r2SCAN meta-GGA gives Co7Ni [P-6m2] a calculated bandgap of 0.00 eV.
revPBE gives rock salt NaCl (under 6 GPa) a CBM effective mass of 0.39 m_e.
LAK predicts that cubic Ca3NSb [No. 221] has a calculated bandgap of 0.69 eV.
r2SCAN gives GaAs grown at 850 °C (anion share 0.5) with Be at a doping level of 10^17.8 cm⁻³ a log10 of the free hole concentration p in cm⁻³ of 17.75, an E_A − E_V of 0.0202 eV, a log₁₀ of the solubility C_sol in cm⁻³ of 20.64 and a dopant supersaturation of -1.28 eV.